Compound	Symmetry	Theory	Unit cell volume [Å³]	Number of atoms in the cell	Volume per atom [Å³]
Na4NiFe3O8	C2/m, No. 12	r²SCAN	331.5	32	10.36